Calculated properties

According to r2SCAN+rVV10, Pm-3m YB6(111) on P4/nmm NdOBr(001) (remark: this method failed a lab check: work of separation) has a work of separation of 0.25 J/m².